Computed values

When tetragonal NiMn₃ (I4/mmm) is calculated with TM, the total magnetic moment is 1.48 μB/formula unit.